1. Co3Cu4 (R3): PBEsol+DMFT electronic heat capacity coefficient γ 119.70 mJ/(mol K²)
2. C1 Mg2 N1 Ti4 (P-3m1): PBEsol+DMFT electronic heat capacity coefficient γ 16.704 mJ/(mol K²)
3. Mg5In2 (Ibam): r2SCAN meta-GGA isochoric heat capacity (50 K) 58.1 J/(mol K), isochoric heat capacity (100 K) 117.6 J/(mol K), isochoric heat capacity (200 K) 156.1 J/(mol K), isochoric heat capacity (298 K) 165.9 J/(mol K), isochoric heat capacity (600 K) 172.2 J/(mol K), isochoric heat capacity (1000 K) 173.6 J/(mol K)
4. O6 Re2 Sc1 (P2<sub>1</sub>/c): r2SCAN meta-GGA energy above hull 4 meV/atom, cohesive energy 6.30 eV/atom, states at Fermi level 0.33 per eV per atom, unenhanced Sommerfeld coefficient 7.02 mJ/(mol K²), density 8.51 g/cm³, formation energy with spin-orbit coupling -2.271 eV/atom
5. Au3 Ba2 Ca2 (C2/m): r2SCAN meta-GGA energy above hull 79 meV/atom, cohesive energy 3.32 eV/atom, states at Fermi level 0.58 per eV per atom, unenhanced Sommerfeld coefficient 9.52 mJ/(mol K²), density 6.63 g/cm³, formation energy with spin-orbit coupling -0.674 eV/atom
6. Ce3 Cs4 Se8 Tl1 (R-3m): r²SCAN+rVV10 energy above hull 39 meV/atom, cohesive energy 4.20 eV/atom, states at Fermi level 1.11 per eV per atom, unenhanced Sommerfeld coefficient 42.1 mJ/(mol K²), density 5.41 g/cm³
7. La2Rh2Ag (P2/m): PBEsol+DMFT electronic heat capacity coefficient γ 6.930 mJ/(mol K²)
8. YPd2Si (P63/mmc), (10-10) surface, 11.0 Å film: PBEsol+DMFT electronic heat capacity coefficient γ 5.188 mJ/(mol K²)
9. Al2 Nb1 Rh1 (Cmmm): PBEsol+DMFT electronic heat capacity coefficient γ 3.700 mJ/(mol K²)
10. BiF5 (I4/m): r²SCAN+rVV10 isochoric heat capacity (50 K) 38.4 J/(mol K), isochoric heat capacity (100 K) 75.6 J/(mol K), isochoric heat capacity (200 K) 109.8 J/(mol K), isochoric heat capacity (298 K) 126.0 J/(mol K), isochoric heat capacity (600 K) 142.2 J/(mol K), isochoric heat capacity (1000 K) 147.0 J/(mol K)
11. L12 VIr<sub>3</sub>, (311) surface, slab thickness = 3.4 Å: PBEsol+DMFT electronic heat capacity coefficient γ 19.072 mJ/(mol K²)
12. Al5 Co1 Ni4 (P3m1), pressurized to 8 GPa: PBEsol+DMFT electronic heat capacity coefficient γ 20.77 mJ/(mol K²)
13. Sc2Au2Zn (P4/mbm): r2SCAN meta-GGA energy above hull 73 meV/atom, cohesive energy 3.95 eV/atom, states at Fermi level 0.80 per eV per atom, unenhanced Sommerfeld coefficient 9.40 mJ/(mol K²), density 9.40 g/cm³, formation energy with spin-orbit coupling -0.708 eV/atom
14. TiAu2Zn (P4/mmm), on the lattice of ScAu2Zn: PBEsol+DMFT electronic heat capacity coefficient γ 18.064 mJ/(mol K²)
15. F1 La4 N3 (Cmmm): r²SCAN+rVV10, harmonic, at constant volume harmonic heat capacity at 298 K by r2SCAN 182.4 J/(mol K)
16. Sb2 Sn1 Ti4 (I-42d): r2SCAN meta-GGA energy above hull 44 meV/atom, cohesive energy 4.34 eV/atom, states at Fermi level 0.46 per eV per atom, unenhanced Sommerfeld coefficient 7.56 mJ/(mol K²), density 6.66 g/cm³, formation energy with spin-orbit coupling -0.471 eV/atom